Simulation summary

- MgThBr6 (space group C2/m, No. 12): r²SCAN+D3(BJ) enthalpy of formation -2.03 eV/atom
- Nb2MoAl9 (space group Fmmm, No. 69): HSE enthalpy of formation -0.45 eV/atom
- Ce3FeC3 (space group Cmcm, No. 63): r²SCAN enthalpy of formation -0.24 eV/atom
- La2O (space group P63mc, No. 186): WC (remark: doubtful: it includes the strain energy of another functional's geometry) enthalpy of formation -1.80 eV/atom
- Hf5O2N5 (space group C2/m, No. 12): r²SCAN enthalpy of formation -2.32 eV/atom
- La5InS8 (space group I-4, No. 82): r²SCAN enthalpy of formation -2.26 eV/atom
- NbZr3Ti2N6 (space group P-3m1, No. 164): PET-OMat-S (machine-learned potential) enthalpy of formation -1.63 eV/atom
- Y4S3 (space group R-3m, No. 166): r²SCAN+rVV10 enthalpy of formation -1.97 eV/atom
- La6CoPtAu2 (space group P21/c, No. 14): r²SCAN enthalpy of formation -0.60 eV/atom
- AgGeP (space group R3m, No. 160): HSE enthalpy of formation -0.02 eV/atom
- cubic perovskite cesium magnesium chloride: GGA-PBEsol enthalpy of formation -2.01 eV/atom
- MgZn2Al3 (space group Immm, No. 71): r²SCAN enthalpy of formation 0.00 eV/atom